La$_{2}$AgGa$_{3}$ (space group P3m1, No. 156) | r2SCAN meta-GGA | PDOS(E$_{F}$) of lanthanum 5d orbitals per eV per atom of La: 0.29 | PDOS(E$_{F}$) of lanthanum 4f orbitals per eV per atom of La: 0.028 | PDOS(E$_{F}$) of silver 4d orbitals per eV per atom of Ag: 0.027 | PDOS(E$_{F}$) of gallium 4s orbitals per eV per atom of Ga: 0.017 | PDOS(E$_{F}$) of gallium 4p orbitals per eV per atom of Ga: 0.11
SrAu4Sn12 (space group Im-3) | r2SCAN meta-GGA | PDOS(E$_{F}$) of strontium 4d orbitals per eV per atom of Sr: 0.17 | PDOS(E$_{F}$) of gold 5d orbitals per eV per atom of Au: 0.031 | PDOS(E$_{F}$) of tin 5s orbitals per eV per atom of Sn: 0.032 | PDOS(E$_{F}$) of tin 5p orbitals per eV per atom of Sn: 0.41
V$_{4}$SiAs$_{2}$ (space group I4/mcm, No. 140) | r2SCAN meta-GGA | PDOS(E$_{F}$) of vanadium 3d orbitals per eV per atom of V: 0.87 | PDOS(E$_{F}$) of silicon 3p orbitals per eV per atom of Si: 0.10 | PDOS(E$_{F}$) of arsenic 4s orbitals per eV per atom of As: 0.016 | PDOS(E$_{F}$) of arsenic 4p orbitals per eV per atom of As: 0.14
Ca$_{3}$Rh$_{7}$B$_{2}$ (space group R-3m, No. 166) | r2SCAN meta-GGA | PDOS(E$_{F}$) of calcium 3d orbitals per eV per atom of Ca: 0.16 | PDOS(E$_{F}$) of rhodium 4d orbitals per eV per atom of Rh: 0.82 | PDOS(E$_{F}$) of boron 2p orbitals per eV per atom of B: 0.20
rammelsbergite (NiAs2) (space group Pnnm) | r2SCAN meta-GGA | PDOS(E$_{F}$) of nickel 3d orbitals per eV per atom of Ni: 0.46 | PDOS(E$_{F}$) of arsenic 4s orbitals per eV per atom of As: 0.060 | PDOS(E$_{F}$) of arsenic 4p orbitals per eV per atom of As: 0.27
Hf3NbB4 (space group Amm2) | r2SCAN meta-GGA | PDOS(E$_{F}$) of hafnium 5d orbitals per eV per atom of Hf: 0.65 | PDOS(E$_{F}$) of niobium 4d orbitals per eV per atom of Nb: 0.58 | PDOS(E$_{F}$) of boron 2p orbitals per eV per atom of B: 0.087
Er$_{5}$Bi$_{3}$ (space group Pnma, No. 62) | r²SCAN+rVV10 | PDOS(E$_{F}$) of erbium 5d orbitals per eV per atom of Er: 0.92 | PDOS(E$_{F}$) of bismuth 6s orbitals per eV per atom of Bi: 0.007 | PDOS(E$_{F}$) of bismuth 6p orbitals per eV per atom of Bi: 0.086
SrIr$_{2}$Ga$_{2}$B (space group P4/mmm, No. 123) | r2SCAN meta-GGA | PDOS(E$_{F}$) of strontium 4d orbitals per eV per atom of Sr: 0.42 | PDOS(E$_{F}$) of iridium 5d orbitals per eV per atom of Ir: 0.73 | PDOS(E$_{F}$) of gallium 4s orbitals per eV per atom of Ga: 0.035 | PDOS(E$_{F}$) of gallium 4p orbitals per eV per atom of Ga: 0.29 | PDOS(E$_{F}$) of boron 2p orbitals per eV per atom of B: 0.13
Pd$_{5}$PtAg$_{4}$ (space group P4/mmm, No. 123) | r2SCAN meta-GGA | PDOS(E$_{F}$) of palladium 4d orbitals per eV per atom of Pd: 0.62 | PDOS(E$_{F}$) of platinum 5d orbitals per eV per atom of Pt: 1.27 | PDOS(E$_{F}$) of silver 4d orbitals per eV per atom of Ag: 0.064
Tl3AmS3 (space group P21/m) | r²SCAN+rVV10 | PDOS(E$_{F}$) of thallium 6s orbitals per eV per atom of Tl: 0.006 | PDOS(E$_{F}$) of thallium 6p orbitals per eV per atom of Tl: 0.029 | PDOS(E$_{F}$) of americium 6d orbitals per eV per atom of Am: 0.039 | PDOS(E$_{F}$) of americium 5f orbitals per eV per atom of Am: 1.97 | PDOS(E$_{F}$) of sulfur 3p orbitals per eV per atom of S: 0.19
Li$_{5}$Zr$_{3}$S$_{8}$ (space group R-3m, No. 166) | r2SCAN meta-GGA | PDOS(E$_{F}$) of zirconium 4d orbitals per eV per atom of Zr: 1.15 | PDOS(E$_{F}$) of sulfur 3p orbitals per eV per atom of S: 0.082
Ni$_{5}$Ge (space group C2/m, No. 12) | r2SCAN meta-GGA | PDOS(E$_{F}$) of nickel 3d orbitals per eV per atom of Ni: 0.97 | PDOS(E$_{F}$) of germanium 4s orbitals per eV per atom of Ge: 0.072 | PDOS(E$_{F}$) of germanium 4p orbitals per eV per atom of Ge: 0.20
Mg$_{8}$PtSi$_{2}$ (space group C2/m, No. 12) | r2SCAN meta-GGA | PDOS(E$_{F}$) of platinum 5d orbitals per eV per atom of Pt: 0.12 | PDOS(E$_{F}$) of silicon 3p orbitals per eV per atom of Si: 0.17
CsPdH$_{2}$ (space group Cmcm, No. 63) | r2SCAN meta-GGA | PDOS(E$_{F}$) of palladium 4d orbitals per eV per atom of Pd: 0.12 | PDOS(E$_{F}$) of hydrogen 1s orbitals per eV per atom of H: 0.073
Zr$_{2}$Cu$_{2}$SnSiAs$_{2}$ (space group P-4m2, No. 115) | r2SCAN meta-GGA | PDOS(E$_{F}$) of zirconium 4d orbitals per eV per atom of Zr: 0.28 | PDOS(E$_{F}$) of copper 3d orbitals per eV per atom of Cu: 0.032 | PDOS(E$_{F}$) of tin 5s orbitals per eV per atom of Sn: 0.015 | PDOS(E$_{F}$) of tin 5p orbitals per eV per atom of Sn: 0.093 | PDOS(E$_{F}$) of silicon 3p orbitals per eV per atom of Si: 0.10 | PDOS(E$_{F}$) of arsenic 4s orbitals per eV per atom of As: 0.002
ZrPt6Zn (space group P4/mmm) | r2SCAN meta-GGA | PDOS(E$_{F}$) of zirconium 4d orbitals per eV per atom of Zr: 0.17 | PDOS(E$_{F}$) of platinum 5d orbitals per eV per atom of Pt: 0.77 | PDOS(E$_{F}$) of zinc 3d orbitals per eV per atom of Zn: 0.007
LaCoRuB$_{2}$ (space group I-4m2, No. 119) | r2SCAN meta-GGA | PDOS(E$_{F}$) of lanthanum 5d orbitals per eV per atom of La: 0.31 | PDOS(E$_{F}$) of lanthanum 4f orbitals per eV per atom of La: 0.043 | PDOS(E$_{F}$) of cobalt 3d orbitals per eV per atom of Co: 0.35 | PDOS(E$_{F}$) of ruthenium 4d orbitals per eV per atom of Ru: 0.22 | PDOS(E$_{F}$) of boron 2p orbitals per eV per atom of B: 0.11
LuPd$_{5}$As (space group P4/mmm, No. 123) | r2SCAN meta-GGA | PDOS(E$_{F}$) of lutetium 5d orbitals per eV per atom of Lu: 0.089 | PDOS(E$_{F}$) of lutetium 4f orbitals per eV per atom of Lu: 0.001 | PDOS(E$_{F}$) of palladium 4d orbitals per eV per atom of Pd: 0.16 | PDOS(E$_{F}$) of arsenic 4s orbitals per eV per atom of As: 0.042 | PDOS(E$_{F}$) of arsenic 4p orbitals per eV per atom of As: 0.42
SrRhZnGe2 (space group I-4m2) | r2SCAN meta-GGA | PDOS(E$_{F}$) of strontium 4d orbitals per eV per atom of Sr: 0.43 | PDOS(E$_{F}$) of rhodium 4d orbitals per eV per atom of Rh: 0.93 | PDOS(E$_{F}$) of zinc 3d orbitals per eV per atom of Zn: 0.023 | PDOS(E$_{F}$) of germanium 4s orbitals per eV per atom of Ge: 0.050 | PDOS(E$_{F}$) of germanium 4p orbitals per eV per atom of Ge: 0.44
Ca2Ir4GeSi3 (space group P-4m2) | r2SCAN meta-GGA | PDOS(E$_{F}$) of calcium 3d orbitals per eV per atom of Ca: 0.34 | PDOS(E$_{F}$) of iridium 5d orbitals per eV per atom of Ir: 0.39 | PDOS(E$_{F}$) of germanium 4s orbitals per eV per atom of Ge: 0.045 | PDOS(E$_{F}$) of germanium 4p orbitals per eV per atom of Ge: 0.47 | PDOS(E$_{F}$) of silicon 3p orbitals per eV per atom of Si: 0.32
Sr$_{3}$Pt$_{4}$In$_{2}$ (space group C2/m, No. 12) | r2SCAN meta-GGA | PDOS(E$_{F}$) of strontium 4d orbitals per eV per atom of Sr: 0.33 | PDOS(E$_{F}$) of platinum 5d orbitals per eV per atom of Pt: 0.25 | PDOS(E$_{F}$) of indium 5s orbitals per eV per atom of In: 0.070 | PDOS(E$_{F}$) of indium 5p orbitals per eV per atom of In: 0.68
Sr$_{2}$TiPt$_{4}$Ge$_{3}$ (space group P-4m2, No. 115) | r2SCAN meta-GGA | PDOS(E$_{F}$) of strontium 4d orbitals per eV per atom of Sr: 0.35 | PDOS(E$_{F}$) of titanium 3d orbitals per eV per atom of Ti: 0.98 | PDOS(E$_{F}$) of platinum 5d orbitals per eV per atom of Pt: 0.26 | PDOS(E$_{F}$) of germanium 4s orbitals per eV per atom of Ge: 0.036 | PDOS(E$_{F}$) of germanium 4p orbitals per eV per atom of Ge: 0.40
Hf$_{3}$TiRh$_{2}$ (space group P4/mmm, No. 123) | r2SCAN meta-GGA | PDOS(E$_{F}$) of hafnium 5d orbitals per eV per atom of Hf: 0.58 | PDOS(E$_{F}$) of titanium 3d orbitals per eV per atom of Ti: 0.52 | PDOS(E$_{F}$) of rhodium 4d orbitals per eV per atom of Rh: 0.36
Rb$_{2}$CrAs$_{2}$ (space group Ibam, No. 72) | r²SCAN+rVV10 | PDOS(E$_{F}$) of chromium 3d orbitals per eV per atom of Cr: 0.95 | PDOS(E$_{F}$) of arsenic 4s orbitals per eV per atom of As: 0.006 | PDOS(E$_{F}$) of arsenic 4p orbitals per eV per atom of As: 1.10
Y$_{8}$Sn$_{3}$BiTe$_{4}$ (space group R-3m, No. 166) | r²SCAN+rVV10 | PDOS(E$_{F}$) of yttrium 4d orbitals per eV per atom of Y: 0.28 | PDOS(E$_{F}$) of tin 5s orbitals per eV per atom of Sn: 0.001 | PDOS(E$_{F}$) of tin 5p orbitals per eV per atom of Sn: 0.11 | PDOS(E$_{F}$) of bismuth 6s orbitals per eV per atom of Bi: 0.001 | PDOS(E$_{F}$) of bismuth 6p orbitals per eV per atom of Bi: 0.057 | PDOS(E$_{F}$) of tellurium 5s orbitals per eV per atom of Te: 0.001
Ti$_{5}$C$_{4}$O (space group R-3m, No. 166) | r2SCAN meta-GGA | PDOS(E$_{F}$) of titanium 3d orbitals per eV per atom of Ti: 0.62 | PDOS(E$_{F}$) of carbon 2p orbitals per eV per atom of C: 0.23 | PDOS(E$_{F}$) of oxygen 2p orbitals per eV per atom of O: 0.12
La$_{2}$Co$_{2}$Al$_{2}$C (space group C2/m, No. 12) | r2SCAN meta-GGA | PDOS(E$_{F}$) of lanthanum 5d orbitals per eV per atom of La: 0.49 | PDOS(E$_{F}$) of lanthanum 4f orbitals per eV per atom of La: 0.057 | PDOS(E$_{F}$) of cobalt 3d orbitals per eV per atom of Co: 0.48 | PDOS(E$_{F}$) of aluminum 3p orbitals per eV per atom of Al: 0.31 | PDOS(E$_{F}$) of carbon 2p orbitals per eV per atom of C: 0.14
La4As2SeS (space group Imma) | r²SCAN+rVV10 | PDOS(E$_{F}$) of lanthanum 5d orbitals per eV per atom of La: 0.58 | PDOS(E$_{F}$) of lanthanum 4f orbitals per eV per atom of La: 0.11 | PDOS(E$_{F}$) of arsenic 4s orbitals per eV per atom of As: 0.001 | PDOS(E$_{F}$) of arsenic 4p orbitals per eV per atom of As: 0.076 | PDOS(E$_{F}$) of selenium 4p orbitals per eV per atom of Se: 0.060 | PDOS(E$_{F}$) of sulfur 3p orbitals per eV per atom of S: 0.053
BaMnSe$_{3}$ (space group P2$_{1}$/m, No. 11) | r²SCAN+rVV10 | PDOS(E$_{F}$) of barium 5d orbitals per eV per atom of Ba: 0.058 | PDOS(E$_{F}$) of manganese 3d orbitals per eV per atom of Mn: 0.24 | PDOS(E$_{F}$) of selenium 4p orbitals per eV per atom of Se: 0.38
WMn2B4 (space group Immm) | r2SCAN meta-GGA | PDOS(E$_{F}$) of tungsten 5d orbitals per eV per atom of W: 0.46 | PDOS(E$_{F}$) of manganese 3d orbitals per eV per atom of Mn: 0.63 | PDOS(E$_{F}$) of boron 2p orbitals per eV per atom of B: 0.070
Y$_{2}$Zr$_{3}$Ir$_{2}$ (space group C2/m, No. 12) | r2SCAN meta-GGA | PDOS(E$_{F}$) of yttrium 4d orbitals per eV per atom of Y: 1.07 | PDOS(E$_{F}$) of zirconium 4d orbitals per eV per atom of Zr: 1.04 | PDOS(E$_{F}$) of iridium 5d orbitals per eV per atom of Ir: 0.25
Y$_{2}$TeSe (space group P6$_{3}$/mmc, No. 194) | r²SCAN+rVV10 | PDOS(E$_{F}$) of yttrium 4d orbitals per eV per atom of Y: 0.47 | PDOS(E$_{F}$) of tellurium 5s orbitals per eV per atom of Te: 0.004 | PDOS(E$_{F}$) of tellurium 5p orbitals per eV per atom of Te: 0.037 | PDOS(E$_{F}$) of selenium 4p orbitals per eV per atom of Se: 0.027